- ordered Al$_{0.25}$Ga$_{0.75}$SnTe (space group Pm): LDA (remark: doubtful: it includes the strain energy of another functional's geometry) mixing enthalpy with respect to R$\bar{3}$m GaSnTe and R$\bar{3}$m AlSnTe -1.199 meV/atom